Within DFT-LDA, C₄F₆ [R3̄m, #166] is found to have a volume of the conventional unit cell (hexagonal axes) of 344.1 Å³ and a number of formula units Z of 3. Within WC, La2PbGeO6 [P4/mmm] is found to have a unit cell volume of 145.0 Å³, a number of atoms in the cell of 10 and a volume per atom of 14.50 Å³.